Compound, Symmetry, Case, Functional, Remark, Result
GaN–a-La0.8Sc0.2O1.09N0.27 interface, -, -, r2SCAN with hybrid band edges, a learned potential made the glass; this method failed a lab check: barrier for electrons, "conduction band offset (CBO, La0.8Sc0.2O1.09N0.27 relative to GaN) 1.11 eV"
Ta2ON2, Pca21, -, r2SCAN, -, mass density 11.92 g/cm^3; energy relative to competing phases 58 meV atom⁻¹; cohesion energy 7.46 eV/atom; DOS(E_F) 0.01 per eV per atom
ordered Mg0.25Zn0.75S, "I-42m, tetragonal", "hydrogen at an interstitial site, under the most favorable growth conditions for the defect", r2SCAN with HSE06 band edges, -, "defect formation energy ΔH_D,q (q = +1, E_F = E_V) 0.16 eV; defect formation energy ΔH_D,q (q = 0, E_F = E_V) 2.97 eV; defect formation energy ΔH_D,q (q = -1, E_F = E_V) 4.67 eV"
Fe3MgO4, "Pm-3m, cubic", 120-degree spin ordering, PBEsol, doubtful, energy referenced to the calculation started from parallel spins 157.8 meV per Fe atom
PbPdY, "P-62m, hexagonal", -, r2SCAN, -, G 40.3 GPa; tensile modulus 105 GPa; ν 0.31; mass density 9.84 g/cm^3; bulk modulus B 91.2 GPa; universal anisotropy index A^U 0.54
KNaThCl6, P-31c, -, r2SCAN+rVV10, -, EFG tensor eigenvalue V_zz for Cl 2.66 ×10²¹ V/m²; asymmetry parameter η of the Cl EFG tensor 0.72; absolute value of eQV_zz/h at the chlorine nucleus 5.25 MHz; position of the highest-frequency peak in the chlorine NQR spectrum 2.84 MHz
MgCs2BrClI2, "Immm, orthorhombic", -, r2SCAN, doubtful, m_h* (harmonic average over directions) 1.247 m_0
CaCuMnTe3, P21/m, -, r2SCAN+rVV10, -, r.m.s. amplitude of vibration of manganese parallel to the a axis at 298 K 0.134 Å; r.m.s. amplitude of vibration of manganese parallel to the b axis at 298 K 0.112 Å; Mn c-axis RMS displacement at 298 K 0.137 Å; r.m.s. amplitude of vibration of tellurium parallel to the a axis at 298 K 0.129 Å; r.m.s. amplitude of vibration of tellurium parallel to the b axis at 298 K 0.111 Å; Te c-axis RMS displacement at 298 K 0.116 Å
double perovskite lanthanum magnesium titanate, -, -, r2SCAN, -, electron-phonon contribution to the band gap temperature coefficient at room temperature (fixed lattice) -0.62 meV/K; band gap ZPR at fixed lattice parameters -544 meV; constant-volume vibrational band-gap renormalisation at room temperature -631 meV
MoBaTeO5F2, "P2_1/c, monoclinic", -, HSE06, -, computed E_g 3.90 eV
ordered Sn0.25Ge0.125Si0.625, "P3m1, trigonal", "(0001) plane strained biaxially by +1.6%, remaining dimensions unchanged", PET-OMat-S (machine-learned potential), -, E(ε) − E(0) 5.933 meV atom⁻¹; mean in-plane stress (negative in compression) 2.341 GPa
Sn8IrCa4, "Pmm2, orthorhombic", -, r2SCAN, -, Im ε_inter at ħω = 0.5 eV 108; Im ε_inter at ħω = 0.75 eV 69; Im ε_inter at ħω = 1 eV 50; Im ε_inter at ħω = 1.25 eV 38; Im ε_inter at ħω = 1.5 eV 26; Im ε_inter at ħω = 2 eV 15
InNa5O4, "Pmmn, orthorhombic", -, r2SCAN + SOC, -, magnitude of the valence-band spin splitting 0.00 meV; valence-band linear Rashba/Dresselhaus spin-splitting coefficient 0.00 eV Å; spin-splitting energy ΔE (CB) 0.00 meV; CB spin-splitting coefficient α 0.00 eV Å
Zn4CdSe4S, "Imm2, orthorhombic", -, r2SCAN, -, G 27.0 GPa; tensile modulus 71.0 GPa; ν 0.32; mass density 5.17 g/cm^3; bulk modulus B 64.3 GPa; universal anisotropy index A^U 0.86
Zr3Ca2O8, "C2/m, monoclinic", "lithium incorporated on the calcium sublattice, under the most favorable growth conditions for the defect", r2SCAN with HSE06 band edges, further charges may be stable, "defect formation energy ΔH_D,q (q = +1, E_F = E_V) 2.75 eV; defect formation energy ΔH_D,q (q = 0, E_F = E_V) 2.37 eV; defect formation energy ΔH_D,q (q = -1, E_F = E_V) 3.58 eV"
Ba7PdAu4, Cm, -, r2SCAN, -, EFG tensor eigenvalue V_zz for Pd -1.10 ×10²¹ V/m²; absolute value of eQV_zz/h at the palladium nucleus 17.5 MHz; position of the highest-frequency peak in the palladium NQR spectrum 5.20 MHz
Mo13CaP9, "P-6m2, hexagonal", -, r2SCAN, -, Mo 4d electron count per atom (filled states) 5.4; mean energy of the filled molybdenum 4d states measured from the Fermi level -3.08 eV; P 3p electron count per atom (filled states) 3.4; mean energy of the filled phosphorus 3p states measured from the Fermi level -5.06 eV
Ba6Sb2PSe, P21/c, -, r2SCAN+rVV10, -, net μ_spin (SOC) 0.96 μB per formula unit
Nb2Li4TlKS8, "Pm, monoclinic", -, HSE06, -, cell volume per atom 29.4 Å^3/atom
Tl3Eu, "Pm-3m, cubic", -, r2SCAN+U, -, magnon bandwidth 3.1 meV
Ir9YLa2, "R-3m, rhombohedral", -, r2SCAN, -, asymmetry parameter η of the La EFG tensor 0.00; EFG tensor eigenvalue V_zz for Y 9.98 ×10²¹ V/m²; asymmetry parameter η of the Y EFG tensor 0.00
Pt2Ru4NbTa, "I4/mmm, tetragonal", -, HISS, -, softest optical mode frequency at q = 0 (negative if unstable) 81.25 cm-1
Mg4V2O9, P-3c1, at 600 K, r2SCAN, -, wavenumber below which modes carry 50% of the heat in a polycrystal with 100 nm grains 98 cm-1; wavenumber below which modes carry 90% of the heat in a polycrystal with 100 nm grains 285 cm-1
SnZnNi, "P4/nmm, tetragonal", -, r2SCAN, -, λ_dip (reflectance) 500 nm; reflectance at the dip 42 %
Ga6Pd5Y3, "Pmmn, orthorhombic", -, r2SCAN, -, plasma frequency ω_p 3.45 eV; root mean square (RMS) electron velocity on the Fermi surface 4.19 ×10⁵ m/s; ρ_0 × λ 19.0 ×10⁻¹⁶ Ω m²; smallest intraband plasma frequency 2.03 eV; plasma frequency along the direction where it is highest 4.66 eV; product of resistivity and electron mean free path along the most favourable axis 11.0 ×10⁻¹⁶ Ω m²
C10H10FeN4O10, "P-1, triclinic", -, LDA+U, -, average electron effective mass 3.32 m_0
PtCs2IClBr2, "Pm, monoclinic", -, PBEsol, -, formation enthalpy -1.28 eV/atom
rhombohedral dibismuth triselenide, "R-3m, rhombohedral", -, r2SCAN+rVV10 shifted to the HSE06 gap, -, computed onset–gap separation (E_onset − E_gap) 0.43 eV; direct absorption edge (α = 10 μm⁻¹) 1.94 eV; coefficient of direct absorption for 589 nm light 23 per μm; maximum theoretical PV efficiency for a 0.5-micrometer-thick absorber (direct absorption only) 20.2 %
ZnPdTi4, "P4/mmm, tetragonal", -, r2SCAN, -, nearest-neighbour Ti–Zn distance 2.73 Å; nearest-neighbour Ti–Pd distance 2.74 Å
Ga2Sr2O5, "Pbca, orthorhombic", -, HSE06, -, computed minimum direct band gap 4.82 eV; computed fundamental gap including spin–orbit effects 4.82 eV
Ba3Lu4O9, R32, "Zr on Lu's site, site 6c at 0 0 0.28", r2SCAN with HSE06 band edges, "The perfect crystal gains by a distortion that a defect or a carrier set off in another calculation, so it is probably unstable at 0 K, and these numbers are for the undistorted form", number of unpaired electrons (q = +1) 0.00; number of unpaired electrons (q = 0) 1
Al6VNb, "P4/mmm, tetragonal", -, r2SCAN, "metallic, and in good metals electrons carry most of the heat", K/G 1.19; longitudinal elastic wave velocity (v_l) 8.23 km/s; speed of sound (transverse waves) 5.18 km/s; Debye-averaged speed of sound 5.70 km/s; Debye temperature (Θ_D) 687 K; glass limit of κ_lat 1.7 W/mK